Computed values

Calculations on the W self-interstitial ($\mathrm{W_{i}}$) in orthorhombic scandium tungstate with HSE06 yield a charge-state transition level (6+/5+) referenced to the VBM of 0.44 eV, a charge-state transition level (6+/5+) under the CBM of 5.30 eV, a charge-state transition level (2+/+) referenced to the VBM of 3.80 eV and a charge-state transition level (2+/+) under the CBM of 1.94 eV.

Calculations on BeHgS$_2$ in No. 33 with r2SCAN yield an electron effective mass m$_e$* along the c direction of 0.23 m_0, a m$_e$*[010] of 0.24 m_0 and an effective mass of electrons along the crystallographic a axis of 0.36 m_0.

Calculations on CsU(AsO4)2 in P-3m1 with r²SCAN+U shifted to the HSE06 gap yield a static refractive index n(0) of 1.69, a high-frequency dielectric constant of 2.85, a real refractive index (589 nm) of 1.72, a long-wavelength birefringence of 0.049, an optical birefringence at 589 nm of 0.053 and an Abbe number V$_d$ of 31.

Calculations on Ni$_4$Ca$_2$As$_3$P in No. 115 with r2SCAN yield an energy width ΔE of the hyperbolic window of 0.00 eV and an average interband dielectric loss factor ε″ over the 800–2500 nm band of 33.

With HSE06, we obtain for the C–Ti complex ($\mathrm{C_{O}}$–$\mathrm{Ti_{In}}$) in bixbyite indium oxide in No. 206 a binding energy E$_b$ (energy cost of separating the pair) for ($\mathrm{C_{O}}$–$\mathrm{Ti_{In}}$)$^{••}$ from $\mathrm{C_{O}}^{••}$ + $\mathrm{Ti_{In}}^{•}$ + e⁻ of 0.43 eV and a binding energy E$_b$ (energy cost of separating the pair) for ($\mathrm{C_{O}}$–$\mathrm{Ti_{In}}$)$^{•}$ from $\mathrm{C_{O}}^{••}$ + $\mathrm{Ti_{In}}^{•}$ + 2 e⁻ of 0.62 eV.

With r²SCAN shifted to the HSE06 gap, we obtain for La2MnN3 in Immm a calculated absorption threshold measured from the band-gap energy of 0.22 eV, a direct absorption coefficient at 589 nm of 14 per μm and an ideal solar cell efficiency η (thickness L = 0.5 μm, direct absorption) of 21.3 %.

Calculations on the Ta–vacancy complex ($\mathrm{Ta_{Sn}}$–$\mathrm{V_{Sn}}$) in rutile tin dioxide with HSE06 (remark: Ta_Sn–v_Sn can rearrange into a lower defect) yield a metastable charge-state transition level (-/2-) referenced to the VBM of 1.68 eV and a metastable charge-state transition level (-/2-) under the CBM of 1.16 eV.

Calculations on Mg$_4$BaGe$_3$ in No. 123 with HSE06+SOC yield an undoped Seebeck coefficient α at 300 K (scattering rate ∝ DOS) of -39 uV/K, an undoped Seebeck coefficient α at 600 K (scattering rate ∝ DOS) of -48 uV/K and an undoped Seebeck coefficient α at 900 K (scattering rate ∝ DOS) of -50 uV/K.

Calculations on delta-NaAsSe$_2$ with AM05 yield an E$_{form}$ of -0.5 eV/atom.

Calculations on NiRhCa$_2$Ge$_2$ in No. 115 with r²SCAN+rVV10 yield a near-Fermi-level density of states (DOS, window half-width ≈ 0.4 eV) of 0.744 states/eV per atom.

Calculations on PaYGe$_2$O$_8$ in No. 119 with r2SCAN yield a ratio of bulk to shear moduli (K/G) of 2.63, a speed of longitudinal sound waves of 6.55 km s⁻¹, a shear wave velocity of 3.29 km s⁻¹, an average acoustic velocity of 3.69 km s⁻¹, a θ$_D$ of 465 K and an amorphous limit of the lattice thermal conductivity of 1.3 W m-1 K-1.

With r²SCAN+rVV10 with HSE06 band edges, we obtain for a cubic RbF(100)/rhombohedral LaCuO$_2$(01$\bar{1}$2) stack a VBO (RbF relative to LaCuO$_2$) of -3.94 eV and a CBO (RbF relative to LaCuO$_2$) of -0.0117 eV.

With TASK, we obtain for dysprosium aluminate (DyAlO$_3$) in No. 167 a highest spin moment of any atom of 4.776 μ_B. As measured, DyAlO3 (orthorhombic perovskite, Pnma) has an ordered moment of 9.2 μB (for Dy).

With PBEsol+DMFT, we obtain for TiHfSi$_2$ in No. 31 a largest persistent d-electron local moment in the paramagnet of 0.087 μ_B, a max. instantaneous d moment of 1.630 μ_B and a mass enhancement m*/m of 1.082.

With mBEEF, we obtain for Na2In3Br2Cl3 in Cm (remark: doubtful: it includes the strain energy of another functional's geometry) an energy relative to the composition-weighted average of Na$_2$In$_3$Br$_5$ and Na$_2$In$_3$Cl$_5$ in their C2/m forms of -0.916 meV atom⁻¹.

Calculations on La$_6$GeP$_2$Te$_3$ in No. 12 with r²SCAN+rVV10 (remark: metallic, and in good metals electrons carry most of the heat) yield a ratio of bulk to shear moduli (K/G) of 1.77, a speed of longitudinal sound waves of 4.38 km s⁻¹, a shear wave velocity of 2.48 km s⁻¹, an average acoustic velocity of 2.76 km s⁻¹, a θ$_D$ of 261 K and an amorphous limit of the lattice thermal conductivity of 0.53 W m-1 K-1.

Calculations on Ti$_3$O$_4$ in No. 47 with r²SCAN+U yield a calculated density of 4.57 g/cm3.

With r²SCAN+rVV10 shifted to the HSE06 gap, we obtain for Cs2AsH in Cmcm a static refractive index n(0) of 2.02, a high-frequency dielectric constant of 4.08, a real refractive index (589 nm) of 2.37, a long-wavelength birefringence of 0.134, an optical birefringence at 589 nm of 0.388 and a direct optical absorption onset E$_{onset}$ at 1 μm⁻¹ of 2.20 eV.

Calculations on a hexagonal MoSe$_2$(0001)/trigonal La$_2$O$_3$(0001) stack with r²SCAN+rVV10 with HSE06 band edges yield a VBO (MoSe$_2$ relative to La$_2$O$_3$) of 0.905 eV and a CBO (MoSe$_2$ relative to La$_2$O$_3$) of -2.97 eV.

With r2SCAN, we obtain for Sn$_3$Ag$_4$Sr$_2$Sb in No. 115 a volume of 26 Å^3/atom.

With r2SCAN, we obtain for zinc-blende GeSi a volume of 21 Å^3/atom.

Calculations on PaSe$_5$ in No. 63 with r²SCAN+rVV10 yield an absorption cross section per unit volume of a small sphere in water from 400 to 700 nm of 11 μm²/μm³ and an absorption cross section per unit volume of a small sphere in water from 700 to 1350 nm of 4.3 μm²/μm³.

Calculations on Cu$_3$Rh in No. 221 with r2SCAN yield an absorptive part of the interband relative permittivity at 0.5 eV of 111, an absorptive part of the interband relative permittivity at 0.75 eV of 45, an absorptive part of the interband relative permittivity at 1 eV of 39, an absorptive part of the interband relative permittivity at 1.25 eV of 28, an absorptive part of the interband relative permittivity at 1.5 eV of 22 and an absorptive part of the interband relative permittivity at 2 eV of 17.

Calculations on SrAgAu in P-6m2 with r2SCAN yield an absorption cross section per unit volume of a small sphere in water from 400 to 700 nm of 35 μm²/μm³ and an absorption cross section per unit volume of a small sphere in water from 700 to 1350 nm of 12 μm²/μm³.

With r²SCAN+SOC, we obtain for PtRh$_5$Ni$_2$ in No. 139 a μ$_{orb}$ of Ni (spins ∥ a) of 0.046 μ_B.

With r2SCAN, we obtain for Pd14PtZn in Amm2 a Pt magnetic moment of 0.36 μ_B.

Calculations on SnMn$_4$Hf in No. 216 with r2SCAN yield an unsigned on-site spin magnetic moment (Mn, w/ SOC) of 3.13 μ_B.

With r2SCAN, we obtain for Al$_6$ScN$_7$ in No. 173 a hydrostatic piezoelectric strain constant of 1.8 pC/N, a minimum principal strain per unit electric field along the polar axis of -3.3 pC/N, a maximum shear piezoelectric coefficient of 9.4 pC/N and a max. thickness-shear k² of 10.0 %.

With r2SCAN, we obtain for Ta$_2$Hf$_7$N$_9$ in No. 225 a magnetization M of 0.0 μ_B/atom.

With r²SCAN with HSE06 band edges, we obtain for the K self-interstitial in KSrCoH6 in #216 (in equilibrium with the host's decomposition products) a formation energy for E$_F$ in the middle of the band gap of 0.07 eV.

Calculations on TiGeF$_6$ in No. 1 with r2SCAN yield a bulk modulus of 12 GPa.

Calculations on Sc4Te4Se in C2/m with r²SCAN+rVV10 yield an elastic stiffness C46 of -6.5 GPa.